DFT results

According to HSE06+SOC, La1 O1 Sb1 Zn1 (P4/nmm) has an intrinsic S at 300 K of -195 uV/K, an intrinsic S at 600 K of -129 uV/K and an intrinsic S at 900 K of -91 uV/K.
According to r²SCAN+SOC, As1 Mg1 P1 Si1 (I2₁2₁2₁) has a Seebeck coefficient along a at zero doping and T = 900 K of -396 uV/K, a Seebeck coefficient S_b of the undoped material at 900 K of -404 uV/K and a thermoelectric power of the undoped crystal parallel to the c axis at 900 K of -426 uV/K.
According to HSE06+SOC, SnP2Se3S3 (R3) has a Seebeck coefficient along a at zero doping and T = 900 K of -155 uV/K and a thermoelectric power of the undoped crystal parallel to the c axis at 900 K of -826 uV/K.
According to r²SCAN+SOC, O6 Pd1 Pt2 Zn1 (Cmmm) (remark: The undoped crystal's own electrons and holes change the coefficient by 10 μV/K or more up to 10¹⁹ per cm³ at 900 K, and the second set's often at heavier doping and lower temperature too. Those values hang on the gap, and on giving electrons and holes the same relaxation time. r2SCAN usually makes a gap too narrow. HSE06 gives these bands a gap of 2.18 eV) has an intrinsic S at 600 K of 380 uV/K and an intrinsic S at 900 K of 245 uV/K.
According to HSE06+SOC, Ag3 S2 Sb1 Se2 (C2) has an undoped Seebeck coefficient along the best-conducting direction at 600 K of -272 uV/K, an undoped Seebeck coefficient along the best-conducting direction at 900 K of -270 uV/K, an undoped Seebeck coefficient along the second-best conducting direction at 600 K of -446 uV/K, an undoped Seebeck coefficient along the second-best conducting direction at 900 K of -297 uV/K, a Seebeck coeff. (intrinsic, 3rd most conductive direction, 600 K) of -743 uV/K and a Seebeck coeff. (intrinsic, 3rd most conductive direction, 900 K) of -504 uV/K.
According to r²SCAN+SOC, Cu1 La1 Mg1 P2 (P3m1) (remark: The undoped crystal's own electrons and holes change the coefficient by 10 μV/K or more up to 10¹⁸ per cm³ at 600 K and up to 10¹⁹ at 900 K, and the second set's often at heavier doping and lower temperature too. Those values hang on the gap, and on giving electrons and holes the same relaxation time. r2SCAN usually makes a gap too narrow. HSE06 gives these bands a gap of 1.03 eV) has an intrinsic S at 600 K of -8 uV/K and an intrinsic S at 900 K of -15 uV/K.
At the r²SCAN+SOC level, As1 Pd2 (Cmc2₁) (remark: The undoped crystal's own electrons and holes change the coefficient by 10 μV/K or more up to 10²¹ per cm³ at 300 K, up to 10²¹ at 600 K and up to 10²¹ at 900 K, and the second set's often at heavier doping and lower temperature too. Those values, of which some even have their sign reversed, hang on the overlap, and on giving electrons and holes the same relaxation time. r2SCAN can close a real gap. HSE06 gives these bands no gap) shows an intrinsic S at 300 K of -8 uV/K, an intrinsic S at 600 K of -4 uV/K and an intrinsic S at 900 K of 0 uV/K.
According to r²SCAN+SOC, stannite-type copper magnesium tin sulfide (remark: The undoped crystal's own electrons and holes change the coefficient by 10 μV/K or more up to 10¹⁸ per cm³ at 600 K and up to 10¹⁹ at 900 K, and the second set's often at heavier doping and lower temperature too. Those values, of which some even have their sign reversed, hang on the gap, and on giving electrons and holes the same relaxation time. r2SCAN usually makes a gap too narrow. HSE06 gives these bands a gap of 1.47 eV) has an intrinsic S at 300 K of -718 uV/K, an intrinsic S at 600 K of -331 uV/K and an intrinsic S at 900 K of -209 uV/K.
At the r²SCAN+SOC level, zirconium disulfide (R3̄m) (remark: The undoped crystal's own electrons and holes change the coefficient by 10 μV/K or more up to 10¹⁸ per cm³ at 900 K, and the second set's often at heavier doping and lower temperature too. Those values hang on the gap, and on giving electrons and holes the same relaxation time. r2SCAN usually makes a gap too narrow. HSE06 gives these bands a gap of 1.62 eV) shows an intrinsic S at 600 K of -156 uV/K and an intrinsic S at 900 K of -105 uV/K.
At the r²SCAN+SOC level, Se4 Sn2 Zr1 (Pbam) (remark: The undoped crystal's own electrons and holes change the coefficient by 10 μV/K or more up to 10¹⁸ per cm³ at 600 K and up to 10¹⁹ at 900 K, and the second set's often at heavier doping and lower temperature too. Those values hang on the gap, and on giving electrons and holes the same relaxation time. r2SCAN usually makes a gap too narrow. HSE06 gives these bands a gap of 0.99 eV) shows an intrinsic S at 600 K of -22 uV/K and an intrinsic S at 900 K of -34 uV/K.
According to r²SCAN+SOC, GeSb2Te4 (R3m) (remark: The undoped crystal's own electrons and holes change the coefficient by 10 μV/K or more up to 10¹⁹ per cm³ at 300 K, up to 10²⁰ at 600 K and up to 10²⁰ at 900 K, and the second set's often at heavier doping and lower temperature too. Those values hang on the overlap, and on giving electrons and holes the same relaxation time. r2SCAN can close a real gap. HSE06 gives these bands no gap) has a Seebeck coefficient along a at zero doping and T = 300 K of 3 uV/K, a Seebeck coefficient along a at zero doping and T = 600 K of 13 uV/K, a Seebeck coefficient along a at zero doping and T = 900 K of 10 uV/K, a thermoelectric power of the undoped crystal parallel to the c axis at 300 K of 54 uV/K, a thermoelectric power of the undoped crystal parallel to the c axis at 600 K of 88 uV/K and a thermoelectric power of the undoped crystal parallel to the c axis at 900 K of 84 uV/K.
According to r²SCAN+SOC, Ba1 Ca1 Mg1 Sb2 (Cmc2₁) (remark: The undoped crystal's own electrons and holes change the coefficient by 10 μV/K or more up to 10¹⁸ per cm³ at 600 K and up to 10¹⁹ at 900 K, and the second set's often at heavier doping and lower temperature too. Those values hang on the gap, and on giving electrons and holes the same relaxation time. r2SCAN usually makes a gap too narrow. HSE06 gives these bands a gap of 0.63 eV) has a Seebeck coefficient along a at zero doping and T = 300 K of -650 uV/K, a Seebeck coefficient along a at zero doping and T = 600 K of -395 uV/K, a Seebeck coefficient along a at zero doping and T = 900 K of -306 uV/K, a Seebeck coefficient S_b of the undoped material at 300 K of 141 uV/K and a Seebeck coefficient S_b of the undoped material at 600 K of 36 uV/K.
At the r²SCAN+SOC level, pyrite-type silicon diarsenide (remark: The undoped crystal's own electrons and holes change the coefficient by 10 μV/K or more up to 10²¹ per cm³ at 300 K, up to 10²¹ at 600 K and up to 10²¹ at 900 K, and the second set's often at heavier doping and lower temperature too. Those values hang on the overlap, and on giving electrons and holes the same relaxation time. r2SCAN can close a real gap. HSE06 gives these bands no gap) shows an intrinsic S at 300 K of 6 uV/K, an intrinsic S at 600 K of 10 uV/K and an intrinsic S at 900 K of 11 uV/K.
According to r²SCAN+SOC, Na3As-type sodium antimonide (remark: The undoped crystal's own electrons and holes change the coefficient by 10 μV/K or more up to 10¹⁸ per cm³ at 900 K, and the second set's often at heavier doping and lower temperature too. Those values hang on the gap, and on giving electrons and holes the same relaxation time. r2SCAN usually makes a gap too narrow. HSE06 gives these bands a gap of 0.85 eV) has a Seebeck coefficient along a at zero doping and T = 600 K of -499 uV/K, a Seebeck coefficient along a at zero doping and T = 900 K of -344 uV/K, a thermoelectric power of the undoped crystal parallel to the c axis at 600 K of -713 uV/K and a thermoelectric power of the undoped crystal parallel to the c axis at 900 K of -480 uV/K.
According to r²SCAN+SOC, Cu2SiTe2Se (Cmc21) (remark: The undoped crystal's own electrons and holes change the coefficient by 10 μV/K or more up to 10¹⁹ per cm³ at 600 K and up to 10²⁰ at 900 K, and the second set's often at heavier doping and lower temperature too. Those values, of which some even have their sign reversed, hang on the gap, and on giving electrons and holes the same relaxation time. r2SCAN usually makes a gap too narrow. HSE06 gives these bands a gap of 0.94 eV) has a Seebeck coefficient along a at zero doping and T = 300 K of -63 uV/K, a Seebeck coefficient along a at zero doping and T = 600 K of -101 uV/K, a Seebeck coefficient along a at zero doping and T = 900 K of -75 uV/K, a Seebeck coefficient S_b of the undoped material at 300 K of -153 uV/K, a Seebeck coefficient S_b of the undoped material at 600 K of -98 uV/K and a Seebeck coefficient S_b of the undoped material at 900 K of -55 uV/K.
According to r²SCAN+SOC, N3 Sc2 Y1 (P3̄m1) (remark: The undoped crystal's own electrons and holes change the coefficient by 10 μV/K or more up to 10¹⁹ per cm³ at 600 K and up to 10²⁰ at 900 K, and the second set's often at heavier doping and lower temperature too. Those values, of which some even have their sign reversed, hang on the gap, and on giving electrons and holes the same relaxation time. r2SCAN usually makes a gap too narrow. HSE06 gives these bands a gap of 0.90 eV) has an intrinsic S at 300 K of -281 uV/K, an intrinsic S at 600 K of -153 uV/K and an intrinsic S at 900 K of -109 uV/K.